| crystal | symmetry | system | method | calculated band-gap energy [eV] |
|---|---|---|---|---|
| ordered W₀.₇₅Mo₀.₂₅STe | Cm, monoclinic | 2D sheet, 2-layer slab | GLLB-SC | 1.78 |